With DFT-r2SCAN, we obtain for the (100) surface of Pb2O3 (P21/c) a surface semilocal electron affinity of 4.13 eV and a surface semilocal ionisation energy of 5.61 eV.
Calculations on a (1 1 3) slab of LaYO2(CN2) (Pbam) with r2SCAN+rVV10 yield a surface semilocal electron affinity of 1.72 eV and a surface semilocal ionisation energy of 5.27 eV.
Calculations on the (221) surface of Ag2HgGeTe3S (Cm) with r2SCAN+rVV10 (remark: from the mean of two faces 0.4 eV apart; a learned potential puts a cut that couldn't be used 0.06 J/m² lower) yield a surface semilocal electron affinity of 4.87 eV and a surface semilocal ionisation energy of 5.25 eV.
Calculations on a (1 1 -2)-oriented HgCrTeO6 surface (C2/c) with r2SCAN+rVV10 (remark: about 0.5 eV less on a face of like energy) yield a surface semilocal electron affinity of 6.25 eV and a surface semilocal ionisation energy of 7.11 eV.